{"compound": "Cs2KNp2S7", "space_group": "I4/mmm", "method": "r2SCAN+rVV10", "Cs 5p electron count per atom (filled states)": 6.0, "occupied Cs 5p band center relative to the Fermi level [eV]": -7.79, "K 3p electron count per atom (filled states)": 6.0, "occupied K 3p band center relative to the Fermi level [eV]": -13.42, "Np 6d electron count per atom (filled states)": 2.8, "Np 5f electron count per atom (filled states)": 3.9}
{"compound": "Ag4ZrS4", "space_group": "I-42m", "method": "r²SCAN", "Ag 4d electron count per atom (filled states)": 9.8, "VBM-referenced center of mass of the occupied Ag 4d partial DOS [eV]": -3.27, "Zr 4d electron count per atom (filled states)": 2.9, "S 3p electron count per atom (filled states)": 4.8, "VBM-referenced center of mass of the occupied S 3p partial DOS [eV]": -2.89}
{"compound": "C₄H₇KO₆", "space_group": "Cc, No. 9", "method": "r2SCAN+rVV10", "O 2p electron count per atom (filled states)": 4.8, "VBM-referenced center of mass of the occupied O 2p partial DOS [eV]": -3.19}
{"compound": "Al2 Co1 Cu1 Pt2 Ti2", "space_group": "P4̄m2, No. 115", "method": "r²SCAN", "Cu 3d electron count per atom (filled states)": 9.7, "occupied Cu 3d band center relative to the Fermi level [eV]": -3.45, "Al 3p electron count per atom (filled states)": 2.7, "occupied Al 3p band center relative to the Fermi level [eV]": -3.90}